{"compound": "Ru4CoIr7", "space_group": "C2", "method": "v2-sregTM", "calculated E_gap [eV]": 0.00}
{"compound": "Pd6Sn2Sb (palladium tin antimonide)", "space_group": "No. 189", "method": "r2SCAN meta-GGA", "bare plasma frequency ωpl [eV]": 4.44, "Fermi velocity vF (rms) [×10⁵ m/s]": 7.47, "resistivity–mean free path product (ρλ) [×10⁻¹⁶ Ω m²]": 19.8, "minimum plasma frequency [eV]": 4.38, "largest intraband plasma frequency [eV]": 4.55, "resistivity × MFP along the best axis [×10⁻¹⁶ Ω m²]": 18.9}
{"compound": "Ba-Ag-Zn compound Ba2AgZn3", "space_group": "No. 8", "method": "r2SCAN meta-GGA", "remark": "metallic, and in good metals electrons carry most of the heat", "bulk-to-shear modulus ratio": 3.36, "longitudinal sound velocity [km/s]": 2.73, "transverse elastic wave velocity vt [km/s]": 1.26, "mean sound velocity vm [km/s]": 1.42, "θ_Debye [K]": 142, "κL,min [W m-1 K-1]": 0.33}
{"compound": "CsYbBr3 (cesium ytterbium bromide)", "space_group": "No. 221", "method": "r2SCAN+rVV10", "me* [m_e]": 0.33}
{"compound": "VIr3/GaN(0001)", "method": "r2SCAN meta-GGA", "interfacial energy [J/m²]": 2.06}
{"compound": "Yb-Fe compound Yb2Fe17", "space_group": "No. 194", "method": "r2SCAN meta-GGA", "Yb 5d PDOS per atom integrated over occupied states": 2.5, "normalized first moment of the occupied Yb 5d projected density of states about EF [eV]": -2.63, "Yb 4f PDOS per atom integrated over occupied states": 13.6, "normalized first moment of the occupied Yb 4f projected density of states about EF [eV]": -0.71, "Fe 3d PDOS per atom integrated over occupied states": 6.7, "normalized first moment of the occupied Fe 3d projected density of states about EF [eV]": -2.48}
{"compound": "CSi3Ge4", "space_group": "No. 160", "method": "PET-MAD-S 1.6 (machine-learned potential)", "formation energy [eV/atom]": 0.31}
{"compound": "B4P2AsSb", "space_group": "No. 115", "method": "r2SCAN meta-GGA", "lowest zone-centre optic mode frequency (negative when imaginary) [cm-1]": 131.9, "mean phonon thermal conductivity κph at a temperature of 300 K [W m-1 K-1]": 201.0, "basal-plane (⊥ c) lattice thermal conductivity at room temperature [W m-1 K-1]": 246.9, "lattice thermal conductivity parallel to c (300 K) [W m-1 K-1]": 109.3, "average κL at room temperature (isotopically pure) [W m-1 K-1]": 244.1}
{"compound": "BiNiIrO6 (bismuth nickel iridium oxide)", "space_group": "No. 102", "method": "r2SCAN+U shifted to the HSE06 gap", "calculated absorption onset relative to the band gap [eV]": 0.25, "direct-transition absorption onset at α = 10 × 10⁴ cm⁻¹ [eV]": 1.74, "direct-transition absorption coefficient α(589 nm) [per μm]": 21, "ideal PCE at 0.5 μm absorber thickness (direct transitions only) [%]": 25.0}
{"compound": "Rh", "space_group": "Fm-3m", "system": "+1.2% uniaxial strain along [111]", "method": "TM", "density of states within about 0.2 eV of the Fermi energy [states/eV per atom]": 1.337, "average electron speed at the Fermi level [10⁵ m/s]": 5.955, "energy difference ΔE with respect to the unstrained lattice [meV/atom]": 3.151, "axial stress under uniaxial loading (tensile positive) [GPa]": 6.063}
{"compound": "ordered ScRh2In0.5Al0.5", "space_group": "No. 123", "method": "r2SCAN meta-GGA", "formation energy [eV/atom]": -1.04}
{"compound": "CaZnSnN2", "space_group": "R-3m", "method": "r2SCAN meta-GGA", "cell volume per atom [Å³ per atom]": 15.6}
{"compound": "Ti3Pd4As4 (titanium palladium arsenide)", "space_group": "No. 6", "method": "r2SCAN meta-GGA", "calculated E_gap [eV]": 0.00}
{"compound": "C10H15CaNO9P2", "space_group": "P-1", "method": "r2SCAN + spin-orbit coupling", "valence-band spin-splitting energy [meV]": 0.00, "linear-in-k valence-band spin-splitting parameter [eV Å]": 0.00, "spin-splitting energy ΔE (CB) [meV]": 0.00, "conduction-band spin-splitting coefficient α [eV Å]": 0.00}
{"compound": "triclinic In4Sn3O12(01-1)/hexagonal MoTe2(0001)", "method": "r2SCAN+rVV10 with HSE06 band edges", "ΔEv (film relative to the substrate) [eV]": -2.53, "ΔEc (film relative to the substrate) [eV]": -0.954}
{"compound": "Dy2Mo2O7 (dysprosium molybdenum oxide)", "space_group": "No. 88", "method": "r2SCAN+U", "C11 [GPa]": 321, "C12 [GPa]": 148, "C13 [GPa]": 133, "C33 [GPa]": 329, "C44 [GPa]": 90.4, "C66 [GPa]": 105}
{"compound": "I-42d ZnSiAs2(110) on Pnnm InS(100)", "method": "r2SCAN+rVV10", "work of separation [J/m²]": 0.61, "shortest interfacial contact distance [Å]": 2.16, "interface dipole barrier [eV]": -0.26}
{"compound": "Sr2Ni2ZrS5 (strontium nickel zirconium sulfide)", "space_group": "No. 12", "system": "at T = 300 K", "method": "r2SCAN meta-GGA", "median velocity of phonons carrying heat along the worst-conducting direction [km/s]": 1.6, "median τ of heat-carrying phonons along the direction of lowest κ [ps]": 7.0}
{"compound": "La-V-Al compound LaV2Al20", "space_group": "No. 227", "method": "r2SCAN meta-GGA", "one-dimensional rms displacement of La atoms at 0 K [Å]": 0.033, "one-dimensional rms displacement of V atoms at 0 K [Å]": 0.038, "one-dimensional rms displacement of Al atoms at 0 K [Å]": 0.056}
{"compound": "Na3InSb2 (sodium indium antimonide)", "space_group": "No. 14", "method": "r2SCAN meta-GGA", "Eg (r2SCAN, no SOC) [eV]": 0.70}
{"compound": "coulsellite (Na3CaMg3AlF14)", "system": "holes", "method": "HSE06 + spin-orbit coupling", "remark": "The holes are so heavy that they may hop rather than move in bands, which the calculation assumes", "absolute Seebeck coefficient S(T = 600 K) at doping level N = 1e+18 cm⁻³ [μV/K]": 872, "absolute Seebeck coefficient S(T = 600 K) at doping level N = 1e+19 cm⁻³ [μV/K]": 674, "absolute Seebeck coefficient S(T = 600 K) at doping level N = 1e+20 cm⁻³ [μV/K]": 476, "absolute Seebeck coefficient S(T = 600 K) at doping level N = 1e+21 cm⁻³ [μV/K]": 279}
{"compound": "CaMgPH", "space_group": "No. 166", "method": "HSE06 hybrid DFT", "me* [m_e]": 0.47}
{"compound": "HfO2", "space_group": "Pca21", "system": "Al on Hf's site next to Al on Hf's site", "method": "HSE06 hybrid DFT", "net magnetic moment of the defect with charge -2 [μ_B]": 0}
{"compound": "Co9Ge4B2", "space_group": "No. 121", "method": "r2SCAN meta-GGA", "B NQCC (absolute value) [MHz]": 0.748, "highest NQR transition frequency for B [MHz]": 0.388}
{"compound": "P-3m1 CaMg2Sb2(0001) on F-43m AgI(111)B", "method": "r2SCAN+rVV10 with HSE06 band edges", "ΔEv (film relative to the substrate) [eV]": 1.97, "ΔEc (film relative to the substrate) [eV]": 0.871}
{"compound": "Tl3MnSb2S6", "space_group": "No. 2", "method": "r2SCAN meta-GGA", "energy above hull (E_hull) [meV/atom]": 46, "cohesive energy (E_coh) [eV/atom]": 3.17, "ρ_calc [g/cm^3]": 6.09, "formation energy with SOC [eV/atom]": -0.444}
{"compound": "ordered V3Ga0.75Al0.25", "space_group": "No. 47", "method": "r2SCAN meta-GGA", "net spin moment [μB per atom]": 0.00}
{"compound": "Mo-Pt-Al compound MoPt3Al2", "space_group": "No. 123", "system": "cell parameters taken from MoRh3Al2", "method": "BEEF-vdW", "lowest zone-centre optic mode frequency (negative when imaginary) [cm-1]": 71.32}
{"compound": "SrPt3Ge (strontium platinum germanide)", "space_group": "No. 107", "method": "r2SCAN meta-GGA", "DOS(EF) [per eV per atom]": 0.27}
{"compound": "K2Ta2O3F6", "space_group": "No. 62", "method": "r2SCAN meta-GGA", "calculated smallest direct band-gap energy Eg,dir [eV]": 4.53, "calculated band gap with SOC [eV]": 4.41}
{"compound": "C14H18N6", "space_group": "No. 2", "method": "r2SCAN meta-GGA", "Eg (r2SCAN, no SOC) [eV]": 3.98}
{"compound": "Mg2ZnN2", "space_group": "C2/m", "method": "r2SCAN meta-GGA", "me* [m_e]": 0.21}